formula	symmetry	method	result
PaCu5 intermetallic	F-43m, cubic	r2SCAN shifted to the HSE06 gap	absorption coefficient at 589 nm from direct transitions 61 per μm; ideal PCE at 0.5 μm absorber thickness (direct transitions only) 5.9 %
spinel Lu2CdSe4	-	r2SCAN+rVV10 shifted to the HSE06 gap	absorption coefficient at 589 nm from direct transitions 1.2 per μm; ideal PCE at 0.5 μm absorber thickness (direct transitions only) 21.1 %
cesium thallium iridium iodide (Cs2TlIrI6)	Fm-3m, cubic	r2SCAN+rVV10 shifted to the HSE06 gap	absorption coefficient at 589 nm from direct transitions 0.00 per μm; ideal PCE at 0.5 μm absorber thickness (direct transitions only) 16.1 %
cubic Na3SbSe4	I-43m	r2SCAN+rVV10 shifted to the HSE06 gap	absorption coefficient at 589 nm from direct transitions 0.039 per μm; ideal PCE at 0.5 μm absorber thickness (direct transitions only) 9.8 %
barium cadmium americium oxide (Ba2CdAmO6)	Fm-3m, cubic	r2SCAN shifted to the HSE06 gap	absorption coefficient at 589 nm from direct transitions 0.00 per μm; ideal PCE at 0.5 μm absorber thickness (direct transitions only) 4.7 %
cesium potassium bismuth fluoride (CsKBiF6)	P-31c, trigonal	r2SCAN shifted to the HSE06 gap	absorption coefficient at 589 nm from direct transitions 0.00 per μm